- Ni3InSnS2 (#166): r2SCAN meta-GGA volume of the unit cell (hexagonal axes) 336.6 Å³, number of atoms in the cell 21, volume per atom 16.03 Å³
- CaFe6Ga6 (#71): r2SCAN meta-GGA volume of the conventional unit cell 374.7 Å³, number of atoms in the cell 26, volume per atom 14.41 Å³